Computed values

Calculations on NaTa3O8 (Ibam) with DFT (r2SCAN) yield a formation energy relative to the convex hull of 8 meV per atom, a cohesive energy per atom of 6.99 eV atom⁻¹, a ρ of 8.70 g/cm^3 and a ΔHf (incl. SOC) of -3.011 eV atom⁻¹.

Calculations on EuCuF₆ (R3̄) with DFT (r2SCAN) yield a formation energy relative to the convex hull of 60 meV per atom, a cohesive energy per atom of 4.19 eV atom⁻¹ and a ρ of 4.88 g/cm^3.

With DFT (r2SCAN), we obtain for Ba2PaOsO8 (P-1) a formation energy relative to the convex hull of 79 meV per atom, a cohesive energy per atom of 6.06 eV atom⁻¹, a ρ of 6.11 g/cm^3 and a ΔHf (incl. SOC) of -2.626 eV atom⁻¹.

With DFT (r2SCAN), we obtain for Ba₂V₂TeO₁₀ (Pbca) a formation energy relative to the convex hull of 0.0 meV per atom, a cohesive energy per atom of 5.47 eV atom⁻¹, a ρ of 5.23 g/cm^3 and a ΔHf (incl. SOC) of -2.525 eV atom⁻¹.

With DFT (r2SCAN), we obtain for Na3AgF6 (P21/c) a formation energy relative to the convex hull of 23 meV per atom, a cohesive energy per atom of 3.43 eV atom⁻¹ and a ρ of 3.69 g/cm^3.

Calculations on Pb3P4O13 (P-1) with DFT (r2SCAN) yield a formation energy relative to the convex hull of 0.0 meV per atom, a cohesive energy per atom of 5.11 eV atom⁻¹, a ρ of 5.70 g/cm^3 and a ΔHf (incl. SOC) of -2.107 eV atom⁻¹.

Calculations on Tl₂Mg₂Mo₃O₁₂ (P2₁3) with DFT (r2SCAN) yield a formation energy relative to the convex hull of 0.0 meV per atom, a cohesive energy per atom of 5.28 eV atom⁻¹, a ρ of 4.99 g/cm^3 and a ΔHf (incl. SOC) of -2.174 eV atom⁻¹.

Calculations on Y₃TcO₇ (C222₁) with DFT (r2SCAN) yield a formation energy relative to the convex hull of 12 meV per atom, a cohesive energy per atom of 6.69 eV atom⁻¹ and a ρ of 5.48 g/cm^3.

Calculations on Na₂Ni(AsO₄)(CO₃) (P2₁/m) with r²SCAN+U yield a formation energy relative to the convex hull of 40 meV per atom and a ρ of 3.30 g/cm^3.

Calculations on CsRb₃K₂Bi₂ (P3m1) with r²SCAN+rVV10 yield a formation energy relative to the convex hull of 19 meV per atom, a cohesive energy per atom of 1.78 eV atom⁻¹, a ρ of 3.76 g/cm^3 and a ΔHf (incl. SOC) of -0.500 eV atom⁻¹.

Calculations on HgCdGeSe₄ (I4̄) with r²SCAN+rVV10 yield a formation energy relative to the convex hull of 0.0 meV per atom, a cohesive energy per atom of 2.84 eV atom⁻¹, a ρ of 6.31 g/cm^3 and a ΔHf (incl. SOC) of -0.423 eV atom⁻¹.

With r²SCAN+U, we obtain for BaMnAlF7 (C2/c) a formation energy relative to the convex hull of 0.0 meV per atom and a ρ of 4.53 g/cm^3.